| Crystal | Symmetry | Case | Theory | Remark | Result |
|---|---|---|---|---|---|
| CoPd | Cmcm | dilute Sn impurity | DFT-r2SCAN | it replaces Co; with a chemical potential of 0.0 eV for the replaced atom | solution enthalpy referenced to the pure solute element -0.36 eV |
| BNi3 | Pnma | dilute Zn impurity | DFT-r2SCAN | it replaces Ni; with a chemical potential of -0.1 eV for the replaced atom | solution enthalpy referenced to the pure solute element -0.03 eV |
| YMgCu4 | F-43m | dilute In solute | DFT-r2SCAN | it replaces Mg; with a chemical potential of -0.33 eV for the replaced atom | solution enthalpy referenced to the pure solute element -0.75 eV |
| In | I4/mmm | dilute Si solute | DFT-r2SCAN | it replaces In | solution enthalpy referenced to the pure solute element 1.31 eV; dissolution energy at saturation 1.31 eV; solute misfit volume -7.8 Å³ per solute atom |
| TiW3 | Fm-3m | dilute Sn solute | DFT-r2SCAN | it replaces W; with a chemical potential of -0.11 eV for the replaced atom | solution enthalpy referenced to the pure solute element 0.17 eV |
| Al5Rh2 | P6_3/mmc | dilute Ru impurity | DFT-r2SCAN | it replaces Rh; with a chemical potential of -2.72 eV for the replaced atom | solution enthalpy referenced to the pure solute element -2.13 eV |
| AgTi2 | I4/mmm | dilute Si impurity | DFT-r2SCAN | it replaces Ag; with a chemical potential of -0.13 eV for the replaced atom | solution enthalpy referenced to the pure solute element -0.77 eV |
| O4RhSr2 | I4/mmm | dilute La impurity | DFT-r2SCAN | it replaces Sr; with a chemical potential of -5.11 eV for the replaced atom | solution enthalpy referenced to the pure solute element -7.73 eV |
| AlCTi2 MAX phase | P6_3/mmc | dilute Co impurity | DFT-r2SCAN | it replaces Al; with a chemical potential of -0.83 eV for the replaced atom | solution enthalpy referenced to the pure solute element 1.12 eV |
| N2TiV | P4/mmm | dilute Te impurity | DFT-r2SCAN | it replaces V; with a chemical potential of -1.68 eV for the replaced atom | solution enthalpy referenced to the pure solute element 6.85 eV |
| MnB | Cmcm | dilute Te solute | DFT-r2SCAN | it replaces Mn; with a chemical potential of -0.82 eV for the replaced atom | solution enthalpy referenced to the pure solute element 6.77 eV |